First-principles data

Crystal & Symmetry & Method & Unit cell volume [Å³] & Number of atoms in the cell \\
\hline
ZnGaHf & #74 & SG4 & 192.5 & 12 \\